{"formula": "MgAg2Hg", "sg": "#119", "xc": "phonons alone in r2SCAN, at 300 K", "mean free path of electrons at 300 K in r2SCAN [nm]": 18.5}